Computed values

Ac2Hf2O5S2 (I4/mmm) was studied in HSE, where its theoretical Eg equals 3.54 eV.